DFT (r2SCAN) gives NaNiVO4 (space group Imma) a mean surface energy of the equilibrium shape of 0.86 J/m², a share of the equilibrium shape on its main form of face of 39 %, a flatness of the equilibrium shape of 1, an elongation of the equilibrium shape of 1.02, a sphericity of the equilibrium shape of 0.92 and a formation energy of a 5 nm particle of -2.022 eV per atom.
DFT (r2SCAN) predicts that rhombohedral NaLiSiB3 (space group R-3m) has a mean surface energy of the equilibrium shape of 0.60 J/m², a share of the equilibrium shape on its main form of face of 72 %, a flatness of the equilibrium shape of 4.66, an elongation of the equilibrium shape of 1, a sphericity of the equilibrium shape of 0.63 and a formation energy of a 5 nm particle of -0.079 eV per atom.
DFT (r2SCAN) predicts that HfNbC2 (space group R-3m) has a mean surface energy of the equilibrium shape of 1.68 J/m², a share of the equilibrium shape on its main form of face of 100 %, a flatness of the equilibrium shape of 1, an elongation of the equilibrium shape of 1, a sphericity of the equilibrium shape of 0.81 and a formation energy of a 5 nm particle of -0.704 eV per atom.
DFT (r2SCAN) gives hexagonal Be3Ga2Si6O18 (space group P6/mcc) (remark: with most of the surface rearranged) a mean surface energy of the equilibrium shape of 1.62 J/m², a share of the equilibrium shape on its main form of face of 55 %, an elongation of the equilibrium shape of 1 and a formation energy of a 5 nm particle of -2.700 eV per atom.
DFT (r2SCAN) gives triclinic Hf10SnO21 (space group P-1) a mean surface energy of the equilibrium shape of 0.52 J/m², a share of the equilibrium shape on its main form of face of 75 %, a flatness of the equilibrium shape of 5.47, an elongation of the equilibrium shape of 1.13, a sphericity of the equilibrium shape of 0.56 and a formation energy of a 5 nm particle of -3.536 eV per atom.
r²SCAN+rVV10 gives tetragonal KThIr3Ge3 (space group P4/nmm) a mean surface energy of the equilibrium shape of 0.38 J/m², a share of the equilibrium shape on its main form of face of 77 %, a flatness of the equilibrium shape of 6.94, an elongation of the equilibrium shape of 1, a sphericity of the equilibrium shape of 0.53 and a formation energy of a 5 nm particle of -0.497 eV per atom.
r²SCAN+rVV10 gives chalcopyrite MgGeP2 (face: (2 1 1)) a mean surface energy of the equilibrium shape of 0.97 J/m², a share of the equilibrium shape on its main form of face of 41 %, a flatness of the equilibrium shape of 1.04, an elongation of the equilibrium shape of 1, a sphericity of the equilibrium shape of 0.95 and a formation energy of a 5 nm particle of -0.222 eV per atom.
r²SCAN+rVV10 gives tetragonal TaGa (space group P4/mmm) a mean surface energy of the equilibrium shape of 1.893 J/m², a flatness of the equilibrium shape of 1, an elongation of the equilibrium shape of 1.11, a sphericity of the equilibrium shape of 0.91 and a formation energy of a 5 nm particle of 0.082 eV per atom.
DFT (r2SCAN) predicts that InRuO4 (space group P2/c) has a mean surface energy of the equilibrium shape of 1.19 J/m², a share of the equilibrium shape on its main form of face of 36 %, a flatness of the equilibrium shape of 1.01, an elongation of the equilibrium shape of 1.44, a sphericity of the equilibrium shape of 0.91 and a formation energy of a 5 nm particle of -1.260 eV per atom.